First-principles data

C8H5ClN4 in P-1, triclinic by SOGGA => calculated band gap 2.42 eV
LiNiPaS3 in P21/m, monoclinic by HSE06 => calculated band gap 0.64 eV
K2AgCoF6 in Immm by HSE06 => calculated band gap 2.02 eV
HfSn2S6 in P-31m, trigonal by HISS => calculated band gap 2.14 eV
SrMgPd2Cd in I-4m2, tetragonal by HSE06 => calculated band gap 0.00 eV
PbB4O7 in Pmn21 by B3LYP => calculated band gap 6.00 eV
KZnCrF6 in P-31c, trigonal by HSE06 => calculated band gap 5.98 eV
Cu2InAlSe4 in I-42m by GW (G0W0 from HSE06) => calculated band gap 1.12 eV